{"compound": "Ca4PtO6", "space_group": "R-3c", "method": "HSE", "calculated smallest valence-to-conduction band separation at the same k-point [eV]": 4.20, "calculated electronic band gap E_g with SOC included [eV]": 4.15, "calculated min. direct gap (incl. SOC) [eV]": 4.16}
{"compound": "KCdNiCl6", "space_group": "C2", "method": "r2SCAN+U+rVV10", "calculated smallest valence-to-conduction band separation at the same k-point [eV]": 0.54}
{"compound": "FeMoO3", "space_group": "R-3", "method": "r2SCANh", "calculated smallest valence-to-conduction band separation at the same k-point [eV]": 1.39, "calculated electronic band gap E_g with SOC included [eV]": 1.30, "ρ [g/cc]": 6.19}
{"compound": "Ba3SrRe2N6", "space_group": "P-3m1", "method": "HSE", "calculated smallest valence-to-conduction band separation at the same k-point [eV]": 3.08, "calculated electronic band gap E_g with SOC included [eV]": 3.02, "calculated min. direct gap (incl. SOC) [eV]": 3.02}
{"compound": "NiRuF6", "space_group": "R-3", "method": "r2SCAN+U", "calculated smallest valence-to-conduction band separation at the same k-point [eV]": 0.68}
{"compound": "MgSnAsP", "space_group": "I212121", "method": "HSE", "calculated smallest valence-to-conduction band separation at the same k-point [eV]": 1.66}
{"compound": "C4H6N4O4", "space_group": "P-1", "method": "HSE", "calculated smallest valence-to-conduction band separation at the same k-point [eV]": 2.96, "calculated electronic band gap E_g with SOC included [eV]": 2.92}
{"compound": "CaHfBr6", "space_group": "P-31m", "method": "HSE", "calculated smallest valence-to-conduction band separation at the same k-point [eV]": 3.88, "calculated electronic band gap E_g with SOC included [eV]": 3.85}
{"compound": "C5H10N2O5", "space_group": "C2/c", "method": "HSE", "calculated smallest valence-to-conduction band separation at the same k-point [eV]": 6.57, "calculated electronic band gap E_g with SOC included [eV]": 6.57}
{"compound": "KAu2PuBr8", "space_group": "P-1", "method": "r2SCAN+rVV10", "calculated smallest valence-to-conduction band separation at the same k-point [eV]": 0.22, "calculated electronic band gap E_g with SOC included [eV]": 0.14}
{"compound": "La3Sc2Al3O12", "space_group": "Ia-3d", "method": "HSE", "calculated smallest valence-to-conduction band separation at the same k-point [eV]": 5.32}
{"compound": "RbCdPuBr6", "space_group": "P-31c", "method": "r2SCAN+U", "calculated smallest valence-to-conduction band separation at the same k-point [eV]": 1.99, "calculated electronic band gap E_g with SOC included [eV]": 1.84}